Computed values

orthorhombic IrCuZn2 (Cmmm, orthorhombic) was studied in r²SCAN, where its Fermi-level DOS projected onto Ir 5d orbitals (per eV per Ir atom) equals 0.38, its Fermi-level DOS projected onto Cu 3d orbitals (per eV per Cu atom) equals 0.047 and its Fermi-level DOS projected onto Zn 3d orbitals (per eV per Zn atom) equals 0.013.

triclinic Cu2PuCl8 (P-1, triclinic) was studied in r2SCAN+U+rVV10, where its NN Cu–Cl separation equals 2.25 Å and its NN Pu–Cl separation equals 2.55 Å.

Within r²SCAN, tetragonal K2MnH5 (P4/mmm, tetragonal) is found to have a m* of holes parallel to the (001) plane of 46 m_e and a hole effective mass along the c axis of 0.30 m_e.

Within r²SCAN, monoclinic Y2Co17C (C2/m, monoclinic) is found to have a main component V_zz of the EFG tensor at Y of -7.32 ×10²¹ V/m², a η_Q(Y) of 0.68, a main component V_zz of the EFG tensor at C of 0.22 ×10²¹ V/m² and a η_Q(C) of 0.85.